compound  functional  remark  Wad (unrelaxed) [J m⁻²]  vertical separation dz at the interface [Å]  work function Φ of the contact [eV]  E_vac(with sheet) − E_vac(without sheet) [eV]
Ti(0001)/monolayer PtSe2 contact  r2SCAN+rVV10  the sheet didn't stay whole  4.626  1.954  4.628  0.637
CoSi2(110)/monolayer WSi2N4 contact  r2SCAN+rVV10  -  0.343  3.47  5.06  -0.424
Ti(0001)/monolayer Sb2Te3 contact  r2SCAN+rVV10  the sheet didn't stay whole  4.388  2.142  4.612  -0.128
monolayer WSi2N4 on As(01-12)  r2SCAN+rVV10  -  0.320  3.384  4.446  -0.191